DFT results

- triclinic Bi4V2O11 (No. 1): r2SCAN meta-GGA closest V–O contact distance 1.65 Å, closest Bi–O contact distance 2.09 Å